First-principles data

Compound	Space group	Case	Functional	Remark	Result
CuLa4Pd	P4/mcc	-	DFT (r2SCAN)	-	Vzz(Pd) -4.19 ×10²¹ V/m²; electric field gradient asymmetry η at the palladium nucleus 0.00; magnitude of e²qQ/h at the Pd site 66.8 MHz; highest Pd NQR frequency 20.0 MHz
RuAl0.233Sc0.767	Pm-3m	random alloy	DFT (r2SCAN)	-	⟨dNN(Ru–Al)⟩ 2.67 Å; ⟨dNN(Ru–Sc)⟩ 2.74 Å
IrO3Sr	R-3c	-	hybrid DFT (HSE06)	-	max. abs. magnetic moment per Ir atom (within atomic spheres) 0.50 μB; max. abs. magnetic moment per O atom (within atomic spheres) 0.11 μB
O6TeY2	P21/c	-	DFT (r2SCAN)	-	E_hull 67 meV/atom; atomization energy per atom 5.78 eV per atom; ρ 5.32 g cm⁻³; formation energy with SOC -2.714 eV per atom
non-crystalline Ti15.2Ta7.9Ge6.3Nb2.2O68.4	-	-	r2SCAN+rVV10	a learned potential made the glass; this method failed its lab check; its conductivities tend to be low	vibrational thermal conductivity at 100 K in the Allen–Feldman model 0.402 W/(m K); vibrational thermal conductivity at 150 K in the Allen–Feldman model 0.562 W/(m K); vibrational thermal conductivity at 200 K in the Allen–Feldman model 0.680 W/(m K); vibrational thermal conductivity at 250 K in the Allen–Feldman model 0.767 W/(m K); vibrational thermal conductivity at 400 K in the Allen–Feldman model 0.916 W/(m K); vibrational thermal conductivity at 500 K in the Allen–Feldman model 0.966 W/(m K)
Ni8Rh2Ru	C2/m	-	DFT (r2SCAN)	-	E_f 0.04 eV per atom
CaIrP2Ru	P3221	-	DFT (r2SCAN)	-	incompressibility 149 GPa
BCaCoN	P4/nmm	-	DFT (r2SCAN)	-	theoretical energy gap 0.00 eV
interfacial Bi occupying As or P lattice sites in the In0.5Ga0.5As/InP(001) heterostructure	-	1.43×10¹⁴ per cm²	hybrid DFT (HSE06)	-	interface segregation energy with respect to a bulk-like site in InP -0.07 eV; interface segregation energy with respect to a bulk-like site in In0.5Ga0.5As 0.04 eV; partitioning energy (bulk In0.5Ga0.5As minus bulk InP) -0.12 eV; change in the band offsets of In0.5Ga0.5As relative to InP 0.00 eV
LaV0.625Ti0.375O3	P21/c	random alloy	r2SCAN+U	-	average sphere-integrated spin moment magnitude per Ti atom 0.06 μB; average sphere-integrated spin moment magnitude per V atom 1.80 μB
Zr2Ni2Sn	P42/mnm	-	DFT (r2SCAN)	-	Zr 4d orbital occupancy per atom 3.2; occupied Zr 4d band centre relative to EF -2.42 eV; Ni 3d orbital occupancy per atom 8.8; occupied Ni 3d band centre relative to EF -2.21 eV; Sn 5s orbital occupancy per atom 1.3; occupied Sn 5s band centre relative to EF -8.31 eV
(1 1 0) AuNiPd2 surface	P4/mmm	7.9 Å film	MACE-MPA-0 (machine-learned potential)	-	surface energy γ 1.47 J/m²